{"compound": "PdTe4", "space_group": "P21/m", "method": "r2SCAN+rVV10", "calculated density [g cm⁻³]": 7.62, "energy above the lowest-energy combination of other phases [meV atom⁻¹]": 47, "cohesion energy [eV atom⁻¹]": 3.05, "DOS at the Fermi level [per eV per atom]": 0.50}
{"compound": "amorphous Si76Zr15Al9 oxide", "method": "r2SCAN+rVV10", "remark": "a learned potential made the glass; the cells have voids", "mass density (ρ) [g cm⁻³]": 2.66}
{"compound": "RhAuGe₂", "space_group": "#164", "method": "r2SCAN", "calculated density [g cm⁻³]": 10.61, "energy above the lowest-energy combination of other phases [meV atom⁻¹]": 106, "cohesion energy [eV atom⁻¹]": 4.33, "DOS at the Fermi level [per eV per atom]": 0.44}
{"compound": "CsBiSb", "space_group": "#12", "method": "r2SCAN+rVV10", "calculated density [g cm⁻³]": 5.81, "energy above the lowest-energy combination of other phases [meV atom⁻¹]": 32, "cohesion energy [eV atom⁻¹]": 2.43}
{"compound": "Ir₅Zn₂SiB₂", "space_group": "#127", "method": "r2SCAN", "calculated density [g cm⁻³]": 15.30, "energy above the lowest-energy combination of other phases [meV atom⁻¹]": 18, "cohesion energy [eV atom⁻¹]": 5.96, "DOS at the Fermi level [per eV per atom]": 0.12}
{"compound": "GeIrO4", "space_group": "P21/c", "method": "r2SCAN", "calculated density [g cm⁻³]": 9.08, "energy above the lowest-energy combination of other phases [meV atom⁻¹]": 28, "cohesion energy [eV atom⁻¹]": 5.08}
{"compound": "L12 ScRh₃", "method": "r2SCAN", "calculated density [g cm⁻³]": 9.93, "energy above the lowest-energy combination of other phases [meV atom⁻¹]": -45, "cohesion energy [eV atom⁻¹]": 5.73, "DOS at the Fermi level [per eV per atom]": 0.87}
{"compound": "AgAu₂", "space_group": "#12", "method": "r2SCAN", "calculated density [g cm⁻³]": 15.94, "mean NN distance [angstrom]": 2.895, "a [angstrom]": 9.264, "unit-cell edge length b [angstrom]": 4.089, "lattice constant c [angstrom]": 5.841, "β angle of the conventional unit cell [°]": 109.1}
{"compound": "Rb₃AuSn₄", "space_group": "#59", "method": "r2SCAN", "calculated density [g cm⁻³]": 4.84, "energy above the lowest-energy combination of other phases [meV atom⁻¹]": -46, "cohesion energy [eV atom⁻¹]": 2.71}
{"compound": "ScIr₃B₂", "space_group": "#191", "method": "r2SCAN", "calculated density [g cm⁻³]": 13.86, "mean NN distance [angstrom]": 2.283, "a [angstrom]": 5.539, "lattice constant c [angstrom]": 2.902, "average nearest-neighbor distance at the 20-coordinate Sc site [angstrom]": 3.125}
{"compound": "an amorphous solid of 10.0% As, 30.0% Cu, 6.0% Se, 54.0% Te by atoms", "method": "r2SCAN+rVV10", "remark": "a learned potential made the glass", "mass density (ρ) [g cm⁻³]": 6.36}
{"compound": "cation-ordered wurtzite Zn₃WN₄", "system": "without spin polarization", "method": "r2SCAN", "calculated density [g cm⁻³]": 7.43, "cohesion energy [eV atom⁻¹]": 4.36}
{"compound": "glassy 32.5Al₂O₃·30.1Ta₂O₅·29.3ZrO₂·8.1SiO₂", "method": "r2SCAN+rVV10", "remark": "a learned potential made the glass", "mass density (ρ) [g cm⁻³]": 5.67}
{"compound": "CoPd₂Al₃", "space_group": "#123", "method": "r2SCAN", "calculated density [g cm⁻³]": 7.32}
{"compound": "glassy 60Bi₂O₃·25La₂O₃·15Nb₂O₅", "method": "r2SCAN+rVV10", "remark": "a learned potential made the glass", "mass density (ρ) [g cm⁻³]": 7.234, "Young's modulus E [GPa]": 49.329, "avg. CN of cations": 5.443, "average bond length [angstrom]": 2.283, "formation energy [eV atom⁻¹]": -2.203}
{"compound": "Cd₃(BO₃)₂", "space_group": "#2", "method": "r2SCAN", "calculated density [g cm⁻³]": 5.61, "energy above the lowest-energy combination of other phases [meV atom⁻¹]": -6, "cohesion energy [eV atom⁻¹]": 4.88}